[r2SCAN meta-GGA] amorphous Hf2Si2O5N2, S on O's site, mean over sites, Fermi level at the valence band's top, against orthorhombic S8 and O2 molecules (remark: the same calculation in HSE06 failed its lab check in oxides; a learned potential made the glass): defect formation energy E_f in the +2 charge state = 3.25 eV, defect formation energy E_f in the +1 charge state = 4.06 eV, defect formation energy E_f in the 0 charge state = 4.22 eV, defect formation energy E_f in the -1 charge state = 7.37 eV
[r2SCAN meta-GGA] a-O0.6667Ti0.3333, interstitial Ca (Ca_i), mean over sites, Fermi level at the valence band's top, against fcc Ca (remark: the same calculation in HSE06 failed its lab check; a learned potential made the glass): defect formation energy E_f in the +2 charge state = -9.12 eV, defect formation energy E_f in the +1 charge state = -6.35 eV, defect formation energy E_f in the 0 charge state = -3.41 eV
[r2SCAN meta-GGA] amorphous HfO2, H on O's site, mean over sites, Fermi level at the valence band's top, against H2 molecules and O2 molecules (remark: the same calculation in HSE06 failed its lab check; a learned potential made the glass): defect formation energy E_f in the +1 charge state = 1.79 eV, defect formation energy E_f in the 0 charge state = 5.78 eV, defect formation energy E_f in the -1 charge state = 9.60 eV
[r2SCAN meta-GGA] a-O0.625Al0.25Hf0.125, Ca atom occupying a Hf site (CaHf), mean over sites, Fermi level at the valence band's top, against fcc Ca and hcp Hf (remark: the same calculation in HSE06 failed its lab check; a learned potential made the glass): defect formation energy E_f in the 0 charge state = 5.59 eV, defect formation energy E_f in the -1 charge state = 6.34 eV, defect formation energy E_f in the -2 charge state = 7.04 eV
[r2SCAN meta-GGA] amorphous SnO2, C on O's site, mean over sites, Fermi level at the valence band's top, against graphite and O2 molecules (remark: the same calculation in HSE06 failed its lab check; a learned potential made the glass): defect formation energy E_f in the +2 charge state = 1.27 eV, defect formation energy E_f in the 0 charge state = 5.05 eV, defect formation energy E_f in the -2 charge state = 10.44 eV
[r2SCAN meta-GGA] a-O0.6Al0.4, I atom occupying an O site (IO), mean over sites, Fermi level at the valence band's top, against solid I2 and O2 molecules (remark: the same calculation in HSE06 failed its lab check; a learned potential made the glass): defect formation energy E_f in the +1 charge state = 4.28 eV, defect formation energy E_f in the 0 charge state = 8.49 eV, defect formation energy E_f in the -1 charge state = 12.05 eV
[HSE06 hybrid DFT] amorphous Si3N4, interstitial F, mean over sites, Fermi level at the valence band's top, against F2 molecules (remark: this method failed its lab check in oxides; a learned potential made the glass; the carrier often lies away from the defect): defect formation energy E_f in the 0 charge state = -1.29 eV